Computed values

Compound, Space group, Theory, Remark, Result
cubic WAl, Fd-3m, PET-OMAD-S (machine-learned potential), -, volume of the unit cell (16 atoms) 240.5 Å³
tetragonal Hf4ZrN4, I4/m, r2SCAN+rVV10, -, unit cell volume (18 atoms) 232.0 Å³; volume per atom 12.89 Å³
Pb2Cd2SeTe3, Pmmm, DFT-PBEsol, -, conventional cell volume 232.2 Å³; number of formula units Z 1
trigonal Al2PSb, P3m1, DFT (r2SCAN), -, unit-cell volume 98.89 Å³; number of formula units Z 1
trigonal Mg2ZnO3, P-3m1, r2SCAN+U, -, cell volume V (Z = 1) 56.64 Å³
Ta2O5, Cmmm, DFT-PBEsol, -, volume of the conventional unit cell 193.7 Å³; number of formula units Z 2
monoclinic Sn2S3, C2/m, r2SCAN+rVV10, -, unit cell volume (Z = 2) 230.4 Å³
tetragonal SrGa6, P4/nbm, DFT (r2SCAN), doubtful, volume of the unit cell (Z = 2) 292.4 Å³
CdZn4S4Se, I-4m2, DFT-PBEsol, -, conventional cell volume 416.8 Å³; number of formula units Z 2
half-Heusler LiMgBi, -, DFT (r2SCAN), -, unit cell volume 310.9 Å³; number of formula units Z 4
rhombohedral NaTiFeBiO6, R3, SevenNet-0 (machine-learned potential), -, cell volume V (hexagonal axes) 366.0 Å³; number of formula units Z 3
rhombohedral Mg2Zn3SSe4, R3m, DFT (r2SCAN), -, "unit cell volume (hexagonal axes, 30 atoms) 702.5 Å³; volume per atom 23.42 Å³"